First-principles data

orthorhombic Rb5OBrCl2 in Immm was studied in r2SCAN+rVV10, where its E_form equals -1.81 eV/atom.
CuB2O4 in I-42d was studied in HSEsol, where its E_form equals -2.14 eV/atom.
monoclinic MgGa2O2 in P21/m was studied in DFT (r2SCAN), where its E_form equals -1.84 eV/atom.
Within DFT (r2SCAN), monoclinic Sc2(SeO4)3 in P21/c is found to have an E_form of -1.65 eV/atom.